Calculated properties

Crystal	Space group	System	Functional	Film's refractive index n at 365 nm	Film's extinction coefficient k at 365 nm
Y3Ta3OsIr4PtSb6	Pmm2	gap: G0W0, wavelength: 365, period: 100, width: 30, height: 150	r²SCAN with the gap of G₀W₀@r²SCAN, with independent particles	3.68	2.52